Simulation summary

[r²SCAN+U] monoclinic NiSiO3(010) surface in C2/c: surface energy γ = 1.22 J m-2
[r²SCAN with the coupling to phonons] Nb6PdPt in Pm-3: Sommerfeld constant γ from r2SCAN = 33.37 mJ/(mol K²)
[r²SCAN+rVV10] orthorhombic Cd2PI in Pna2_1, temperature: 300: largest principal value of the r2SCAN BTE lattice thermal conductivity tensor at 300 K = 0.63 W/(m·K), r2SCAN-BTE orientationally averaged lattice thermal conductivity at 300 K in the isotopically pure limit = 0.58 W/(m·K), relative weight of four-phonon processes in the scattering of heat-conducting phonons at 300 K (r2SCAN Boltzmann transport) = 28.0 %, phonon mean free path at which the normalized cumulative κL reaches 0.5 (BTE with r2SCAN, T = 300 K) = 9.2 nm, r2SCAN-BTE κl ∥ a at 300 K = 0.49 W/(m·K), BTE-calculated b-direction phonon thermal conductivity κph at 300 K in r2SCAN = 0.60 W/(m·K)
[DFT (r2SCAN)] BaNiGe in P213: absorption cross section per unit volume of a small sphere in water from 400 to 700 nm = 21 μm²/μm³, absorption cross section per unit volume of a small sphere in water from 700 to 1350 nm = 5.7 μm²/μm³